Computed values

When rhombohedral AsSbSe$_2$Te [R3m, no. 160] is calculated with r2SCAN+rVV10, the ⟨q$_{Bader}$⟩(Sb) is 0.99 e, the ⟨q$_{Bader}$⟩(As) is 0.33 e, the ⟨q$_{Bader}$⟩(Te) is -0.04 e and the ⟨q$_{Bader}$⟩(Se) is -0.64 e. When trigonal GaPSSi [P3m1, no. 156] is calculated with HSE06 hybrid DFT, the calculated smallest direct gap is 2.74 eV and the calculated band gap including spin-orbit coupling is 1.71 eV. We ran r2SCAN+U on trigonal Ba$_3$Fe$_2$O$_9$Sn [P$\bar{3}$m1, no. 164] and found that its magnetic moment at the Fe site is 3.61 μ_B. When tetragonal AuPd$_3$Sr$_2$Zn$_4$ [P$\bar{4}$m2, no. 115] is calculated with r2SCAN meta-GGA, the Pd–Zn nearest-neighbor distance is 2.52 Å, the Au–Zn nearest-neighbor distance is 2.59 Å and the Sr–Pd nearest-neighbor distance is 3.36 Å. We ran r2SCAN meta-GGA on trigonal BaCa$_2$Cs$_3$H$_9$ [P$\bar{3}$m1, no. 164] and found that its E above hull is 33 meV atom⁻¹, its atomization energy per atom is 2.43 eV atom⁻¹ and its density is 3.18 g/cm3. We ran PET-OMAD-S (machine-learned potential) on cubic AlW [Pm$\bar{3}$m, no. 221] and found that its heat of formation is 0.35 eV atom⁻¹. We ran DFT-LDA on cubic BaNaP [F$\bar{4}$3m, no. 216] and found that its Voigt-Reuss-Hill Poisson ratio ν$_{VRH}$ is 0.332, its polycrystalline longitudinal sound velocity is 3.823 km/s, its transverse elastic wave velocity in the polycrystal is 1.917 km/s and its elastic-constant Debye temperature T$_D$ is 204.6 K. When a dilute Pd impurity in orthorhombic ordered TiGe$_{1.5}$Si$_{0.5}$ [C222$_1$, no. 20] is calculated with r2SCAN meta-GGA (remark: it replaces Si; with a chemical potential of -0.27 eV for the replaced atom), the solution enthalpy referenced to the pure solute element is 0.34 eV. When rhombohedral BBr$_{12}$Cl$_3$F$_4$GaRb$_{15}$ [R3m, no. 160] is calculated with r2SCAN+rVV10, the heat of formation is -2.15 eV atom⁻¹. When p-type conduction in triclinic C$_6$H$_6$BrCdNO$_3$ [P$\bar{1}$, no. 2] is calculated with r2SCAN with spin–orbit coupling (remark: The holes are so heavy that they may hop rather than move in bands, which the calculation assumes), the largest ratio of power factor to scattering time at 300 K is 8.8 ×10¹⁰ W/(m K² s), the largest ratio of power factor to scattering time at 600 K is 9.6 ×10¹⁰ W/(m K² s) and the largest ratio of power factor to scattering time at 900 K is 9.0 ×10¹⁰ W/(m K² s). When tetragonal Ga$_3$Pt$_4$Sr$_2$Y [P$\bar{4}$m2, no. 115] is calculated with r2SCAN meta-GGA, the bare conduction-electron plasma energy E$_p$ is 3.66 eV, the smallest principal Drude plasma energy ħω_p is 2.37 eV, the energy of the lowest-lying plasmon is 12.96 eV, the localised surface plasmon Q factor (−ε$_1$/ε$_2$) for 633 nm light is 0.53, the solar absorptivity of the opaque material is 42 % and the T$_{vis}$ of a 10 nm film is 40 %. We ran r2SCAN meta-GGA on tetragonal BCaPd$_2$Rh [P4/mmm, no. 123] and found that its ⟨q$_{Bader}$⟩(Ca) is 1.37 e, its ⟨q$_{Bader}$⟩(Rh) is -0.51 e, its ⟨q$_{Bader}$⟩(Pd) is -0.43 e and its ⟨q$_{Bader}$⟩(B) is 0.00 e. When MnC2O4·2H2O [C2/c] is calculated with r2SCAN+U+rVV10, the magnetic transition temperature from mean-field theory (MFT) is 16 K, the Curie–Weiss temperature is -16 K, the magnon bandwidth is 1.7 meV and the spin-wave velocity along the fastest direction is 1.4 km/s. We ran r2SCAN meta-GGA on the (010) surface of Be2ZnTe3 [Cc] (6.1 Å film) and found that its E$_{vac}$ − E$_{VBM}$ is 5.58 eV. When the Y$_{0.8}$Al$_{0.2}$O$_{1.5}$–GaN interface is calculated with r2SCAN with hybrid band edges (remark: a learned potential made the glass), the VBO (barrier for holes) is 1.092 eV. We ran r2SCAN meta-GGA on monoclinic IrPt$_3$Si$_4$ [Pm, no. 6] (remark: metallic, and in good metals electrons carry most of the heat) and found that its ratio of bulk modulus to shear modulus is 2.30, its longitudinal elastic wave velocity (v$_l$) is 5.10 km/s, its transverse speed of sound is 2.68 km/s, its Debye sound velocity v$_D$ is 2.99 km/s, its T$_D$ is 363 K and its minimum lattice thermal conductivity κ$_{min}$ is 0.96 W/(m·K).